Simulation summary

Formula & Space group & Functional & Calculated band gap [eV] \\
\hline
TiHfN$_2$O & I4mm & hybrid DFT (HSE06) & 2.2 \\